DFT results

1. BiMoO4F in P21/c: r²SCAN shifted to the HSE06 gap index of refraction at 589 nm for light polarized 31° from the c-axis 2.15, n (E ∥ b, λ = 589 nm) 2.22, 589 nm refractive index along an indicatrix axis inclined at 55° to a 2.23
2. C16H38Cl2CuN6O8 in P-1: r²SCAN+rVV10 shifted to the HSE06 gap refractive index at 589 nm in a direction 34° from the b axis 1.59, 589 nm refractive index along an indicatrix axis inclined at 44° to a 1.61, index of refraction at 589 nm for light polarized 50° from the c-axis 1.62
3. C11H17Cl3O4 in P21: r²SCAN+rVV10 shifted to the HSE06 gap 589 nm refractive index along an indicatrix axis inclined at 33° to a 1.57, index of refraction at 589 nm for light polarized 29° from the c-axis 1.65, n (E ∥ b, λ = 589 nm) 1.66
4. Rb6Si10O23 in P-62m: r²SCAN shifted to the HSE06 gap RI at 589 nm (polarization ⊥ c) 1.53, n (E ∥ c, λ = 589 nm) 1.52
5. SrBr2 in Pnma: r²SCAN+rVV10 shifted to the HSE06 gap index of refraction along a at a wavelength of 589 nm 1.80, n (E ∥ b, λ = 589 nm) 1.80, n (E ∥ c, λ = 589 nm) 1.81
6. C14H30CuN8O2S2 in P-1: r²SCAN+rVV10 shifted to the HSE06 gap refractive index at 589 nm in a direction 4° from the b axis 1.63, 589 nm refractive index along an indicatrix axis inclined at 11° to a 1.64, index of refraction at 589 nm almost perpendicular to the ab-plane 1.83
7. Sr2UPuO6 in P21/c: r²SCAN+U shifted to the HSE06 gap 589 nm refractive index along an indicatrix axis inclined at 49° to a 2.20, n (E ∥ b, λ = 589 nm) 2.21, index of refraction at 589 nm for light polarized 14° from the c-axis 2.25
8. C11H14N2OS in P-1: r²SCAN+rVV10 shifted to the HSE06 gap index of refraction at 589 nm for light polarized 27° from the c-axis 1.74, refractive index at 589 nm in a direction 34° from the b axis 1.83, 589 nm refractive index along an indicatrix axis inclined at 55° to a 1.89
9. NiVF6 in P-1: r²SCAN+U shifted to the HSE06 gap index of refraction at 589 nm for light polarized 46° from the c-axis 1.66, 589 nm refractive index along an indicatrix axis inclined at 34° to a 1.67, index of refraction at 589 nm for light polarized 44° from the c-axis 1.69
10. InSrI3 in Cmcm: r²SCAN+rVV10 shifted to the HSE06 gap index of refraction along a at a wavelength of 589 nm 2.29, n (E ∥ b, λ = 589 nm) 2.25, n (E ∥ c, λ = 589 nm) 2.22
11. C16H16BrNO4 in Cc: r²SCAN+rVV10 shifted to the HSE06 gap 589 nm refractive index along an indicatrix axis inclined at 10° to a 1.63, index of refraction at 589 nm for light polarized 31° from the c-axis 1.85, n (E ∥ b, λ = 589 nm) 1.96
12. K2BeSi4O10 in P21/c: r²SCAN shifted to the HSE06 gap index of refraction at 589 nm for light polarized 3° from the c-axis 1.53, n (E ∥ b, λ = 589 nm) 1.53, refractive index at 589 nm nearly normal to the bc plane 1.54